With r2SCAN, we obtain for CmS (space group Fm3̄m) a heat of formation with spin-orbit effects included of -2.117 eV per atom and a DOS at the Fermi level (SOC included) of 0.47 per eV per atom.